Formula; Space group; Theory; Volume of the conventional unit cell (16 atoms) [Å³]
Al8 As7 P1; P3m1, trigonal; GFN1-xTB (tight binding); 345.6